Simulation summary

formula; symmetry; functional; bulk modulus B0 [GPa]
MnZnO3; R-3, No. 148; r²SCAN+U; 192
Ga5Ni2Pt2Ru; P4mm, No. 99; PET-OMat-S (machine-learned potential); 160
Ta3Mn8Cd; P3m1; MACE-MPA-0 (machine-learned potential); 196
Sc2BaO4; Cmcm, No. 63; r2SCAN; 144
Ir2K3H9; P63/mmc, No. 194; r2SCAN; 21
Zr2HfS3Se3; P3m1, No. 156; rVV10; 37
Sr3CaMn2FeO10; I4mm; r²SCAN+U; 155
Re7Nb6; R-3m, No. 166; PET-OMat-S (machine-learned potential); 252